Calculated properties

RuIr2Te6 (space group C2/m), element: Te
functional: r2SCAN, initial state alone
mean initial-state E_B(Te 3d5/2): 572.68 eV
span of 3d5/2 core-level energies over all tellurium sites without final-state effects: 0.33 eV